Computed values

* La1 Pd4 Si4 Sr1 (P4/mmm): r²SCAN modulus of elasticity in shear 53.4 GPa, Young's modulus (Y) 138 GPa, Poisson ratio (ν) 0.30, ρ 6.90 g/cc, bulk modulus under hydrostatic loading 114 GPa, elastic anisotropy index Aᵁ 0.22
* scandium dioxide (C2/m), hole-type charge carriers: r²SCAN with spin–orbit coupling S (900 K, doping 1e+18 cm⁻³) 852 μV K⁻¹, S (900 K, doping 1e+19 cm⁻³) 654 μV K⁻¹, S (900 K, doping 1e+20 cm⁻³) 456 μV K⁻¹, S (900 K, doping 1e+21 cm⁻³) 260 μV K⁻¹
* KPuMo2O8 (P-3m1): r²SCAN E_hull 39 meV atom⁻¹, cohesive energy E_c 5.68 eV atom⁻¹, ρ 4.32 g/cc, energy of formation including the spin-orbit interaction -2.493 eV atom⁻¹
* Ag2 In1 Zn1 (R3m): WC mean atomic volume 18.7 Å³ per atom